Compound & Space group & Theory & Result \\
\hline
Si8TaW3 & I4/mmm, tetragonal & MACE-MPA-0 (machine-learned potential) & conventional cell volume 328.0 Å³; number of formula units Z 2 \\
GeO6Si2 & C222, orthorhombic & DFT (PBE) & conventional cell volume (Z = 2) 272.0 Å³ \\
CoMo3 & C2/m, monoclinic & DFT (r2SCAN) & conventional cell volume 117.5 Å³; number of atoms in the cell 8; volume per atom 14.69 Å³ \\
F8In2Mn & C2/m, monoclinic & r²SCAN+U & conventional cell volume 295.9 Å³; number of formula units Z 2; volume per atom 13.45 Å³ \\
ordered Ga0.2Al0.8P & Cm, monoclinic & GFN1-xTB (tight binding) & conventional cell volume (20 atoms) 432.5 Å³ \\
CdIInO6 & P4_2nm, tetragonal & HSE06+D3 & conventional cell volume (Z = 2) 223.4 Å³ \\
cuprostibite (Cu2Sb) & - & HSE06+D3 & conventional cell volume (Z = 2) 91.92 Å³ \\
AlLaS4Sn & P2_1, monoclinic & DFT (r2SCAN) & conventional cell volume (Z = 2) 367.8 Å³; volume per atom 26.27 Å³ \\
AlMn5Te8 & P3m1, trigonal & r²SCAN+rVV10 & conventional cell volume (Z = 2) 721.3 Å³; volume per atom 25.76 Å³ \\
Cu2MgSr & R-3m, rhombohedral & r²SCAN+SOC & conventional cell volume (hexagonal axes) 275.3 Å³; number of atoms in the cell 12; volume per atom 22.94 Å³ \\
Na2CaZnF6 & P4/mmm & DFT (PBEsol) & conventional cell volume (10 atoms) 148.9 Å³; volume per atom 14.89 Å³ \\
Al3Pa & I4/mmm, tetragonal & DFT (r2SCAN) & conventional cell volume (Z = 2) 159.8 Å³ \\
PtSe6Sn2 & C2/m, monoclinic & r²SCAN+rVV10 & conventional cell volume (Z = 2) 446.3 Å³; volume per atom 24.79 Å³ \\
CMo2N2Zr & P3m1, trigonal & OFR2 & conventional cell volume 64.89 Å³; number of atoms in the cell 6; volume per atom 10.81 Å³ \\
B4O7Pb & Pmn2_1, orthorhombic & DFT (PBEsol) & conventional cell volume (24 atoms) 205.2 Å³; volume per atom 8.550 Å³ \\
Fr2Po2Pt & Immm, orthorhombic & r²SCAN+rVV10 & conventional cell volume 413.3 Å³; number of formula units Z 2; volume per atom 41.33 Å³ \\
In5P2As2Sb & I-4m2 & DFT (PBEsol) & conventional cell volume 565.1 Å³; number of formula units Z 2; volume per atom 28.26 Å³ \\
Co2NbNi & P4/mmm, tetragonal & DFT (PBEsol) & conventional cell volume 46.56 Å³; number of formula units Z 1; volume per atom 11.64 Å³ \\
CrF6LiMn & P4_2nm, tetragonal & r²SCAN+U & conventional cell volume 206.3 Å³; number of formula units Z 2 \\
Ag2As2Cs3Na & Pm, monoclinic & r²SCAN+rVV10 & conventional cell volume 268.7 Å³; number of formula units Z 1 \\
AsPRu2Y & Fmm2, orthorhombic & hybrid DFT (HSE06) & conventional cell volume (Z = 4) 324.9 Å³ \\
Nowotny–Juza AsLiZn & - & DFT (LDA) & conventional cell volume (12 atoms) 195.2 Å³ \\
Ba3GaPd3Si2Zn3 & Cm, monoclinic & DFT (r2SCAN) & conventional cell volume 571.8 Å³; number of formula units Z 2 \\
AsGa3P2 & P3m1, trigonal & DFT (PBEsol) & conventional cell volume 125.5 Å³; number of atoms in the cell 6; volume per atom 20.92 Å³ \\
ordered Rb0.5Na0.5ZnP & P4mm, tetragonal & PET-MAD-S 1.6 (machine-learned potential) & conventional cell volume (6 atoms) 135.5 Å³ \\
BrI5K2Mn & I4mm, tetragonal & PET-OMat-S (machine-learned potential) & conventional cell volume 707.0 Å³; number of atoms in the cell 18 \\
B2 ScAg & Pm-3m & AM05 & conventional cell volume (Z = 1) 38.50 Å³; volume per atom 19.25 Å³ \\
Mn3IrN & P-4m2 & DFT (PBE) & conventional cell volume 57.40 Å³; number of atoms in the cell 5 \\
La5Fe4AuAl15 & I4mm & DFT (PBE) & conventional cell volume 1004 Å³; number of formula units Z 2 \\
Al3InN4 & Cm & PET-OMat-S (machine-learned potential) & conventional cell volume 190.1 Å³; number of formula units Z 2 \\
Al2BeRu & Fm-3m, cubic & DFT (r2SCAN) & conventional cell volume (Z = 4) 202.4 Å³; volume per atom 12.65 Å³ \\
Cs2O4U & I4/mmm, tetragonal & r²SCAN+rVV10 & conventional cell volume 283.5 Å³; number of formula units Z 2 \\